r²SCAN+rVV10 run on Ba6TeSe5 [C2/m, No. 12] finished: heat capacity at constant volume (50 K) = 168 J/(mol K), heat capacity at constant volume (100 K) = 254 J/(mol K), heat capacity at constant volume (200 K) = 287 J/(mol K), heat capacity at constant volume (298 K) = 294 J/(mol K), heat capacity at constant volume (600 K) = 298 J/(mol K), heat capacity at constant volume (1000 K) = 299 J/(mol K)
r²SCAN+rVV10 run on 4H-PbI2 finished: heat capacity at constant volume (50 K) = 55.2 J/(mol K), heat capacity at constant volume (100 K) = 68.7 J/(mol K), heat capacity at constant volume (200 K) = 73.2 J/(mol K), heat capacity at constant volume (298 K) = 74.1 J/(mol K), heat capacity at constant volume (600 K) = 74.7 J/(mol K), heat capacity at constant volume (1000 K) = 74.7 J/(mol K) [experiment: PbI2 (P-3m1): heat capacity 77.36 J/(mol K) (298 K)]
r2SCAN meta-GGA run on InLa2O2 [I4/mmm, No. 139] finished: heat capacity at constant volume (50 K) = 42.0 J/(mol K), heat capacity at constant volume (100 K) = 70.5 J/(mol K), heat capacity at constant volume (200 K) = 100.5 J/(mol K), heat capacity at constant volume (298 K) = 112.0 J/(mol K), heat capacity at constant volume (600 K) = 121.0 J/(mol K), heat capacity at constant volume (1000 K) = 123.5 J/(mol K)
r2SCAN meta-GGA run on BaGeOF4 [Pbcm] finished: heat capacity at constant volume (50 K) = 30.1 J/(mol K), heat capacity at constant volume (100 K) = 67.9 J/(mol K), heat capacity at constant volume (200 K) = 117.6 J/(mol K), heat capacity at constant volume (298 K) = 141.4 J/(mol K), heat capacity at constant volume (600 K) = 164.5 J/(mol K), heat capacity at constant volume (1000 K) = 170.8 J/(mol K)
r2SCAN meta-GGA run on BiCa2SbO6 [R3, No. 146] finished: heat capacity at constant volume (50 K) = 35 J/(mol K), heat capacity at constant volume (100 K) = 90 J/(mol K), heat capacity at constant volume (200 K) = 167 J/(mol K), heat capacity at constant volume (298 K) = 203 J/(mol K), heat capacity at constant volume (600 K) = 236 J/(mol K), heat capacity at constant volume (1000 K) = 244 J/(mol K)
r2SCAN meta-GGA run on BaInBO3F2 [P63/m, No. 176] finished: heat capacity at constant volume (50 K) = 40.8 J/(mol K), heat capacity at constant volume (100 K) = 81.6 J/(mol K), heat capacity at constant volume (200 K) = 125.6 J/(mol K), heat capacity at constant volume (298 K) = 148.8 J/(mol K), heat capacity at constant volume (600 K) = 179.2 J/(mol K), heat capacity at constant volume (1000 K) = 191.2 J/(mol K)
r2SCAN meta-GGA run on Al8Fe4U [I4/mmm, No. 139] finished: heat capacity at constant volume (50 K) = 39 J/(mol K), heat capacity at constant volume (100 K) = 138 J/(mol K), heat capacity at constant volume (200 K) = 250 J/(mol K), heat capacity at constant volume (298 K) = 287 J/(mol K), heat capacity at constant volume (600 K) = 315 J/(mol K), heat capacity at constant volume (1000 K) = 321 J/(mol K)
r2SCAN meta-GGA run on Re7U4Si6 [Im-3m, No. 229] finished: heat capacity at constant volume (50 K) = 107 J/(mol K), heat capacity at constant volume (100 K) = 235 J/(mol K), heat capacity at constant volume (200 K) = 347 J/(mol K), heat capacity at constant volume (298 K) = 386 J/(mol K), heat capacity at constant volume (600 K) = 413 J/(mol K), heat capacity at constant volume (1000 K) = 420 J/(mol K)
r2SCAN meta-GGA run on Zn2GeS4 [I-42m] finished: heat capacity at constant volume (50 K) = 39.9 J/(mol K), heat capacity at constant volume (100 K) = 86.8 J/(mol K), heat capacity at constant volume (200 K) = 137.2 J/(mol K), heat capacity at constant volume (298 K) = 155.4 J/(mol K), heat capacity at constant volume (600 K) = 169.4 J/(mol K), heat capacity at constant volume (1000 K) = 172.9 J/(mol K)
r²SCAN+rVV10 run on antifluorite Na2Se [Fm-3m, No. 225] finished: heat capacity at constant volume (50 K) = 24.3 J/(mol K), heat capacity at constant volume (100 K) = 52.2 J/(mol K), heat capacity at constant volume (200 K) = 67.8 J/(mol K), heat capacity at constant volume (298 K) = 71.4 J/(mol K), heat capacity at constant volume (600 K) = 74.1 J/(mol K), heat capacity at constant volume (1000 K) = 74.4 J/(mol K)
r²SCAN+U run on VAl2MgO6 [P1, No. 1] finished: heat capacity at constant volume (50 K) = 6 J/(mol K), heat capacity at constant volume (100 K) = 39 J/(mol K), heat capacity at constant volume (200 K) = 119 J/(mol K), heat capacity at constant volume (298 K) = 170 J/(mol K), heat capacity at constant volume (600 K) = 224 J/(mol K), heat capacity at constant volume (1000 K) = 240 J/(mol K)
r2SCAN meta-GGA run on ZnCN2 [I-42d, No. 122] finished: heat capacity at constant volume (50 K) = 13.2 J/(mol K), heat capacity at constant volume (100 K) = 30.8 J/(mol K), heat capacity at constant volume (200 K) = 53.6 J/(mol K), heat capacity at constant volume (298 K) = 65.6 J/(mol K), heat capacity at constant volume (600 K) = 82.8 J/(mol K), heat capacity at constant volume (1000 K) = 91.2 J/(mol K)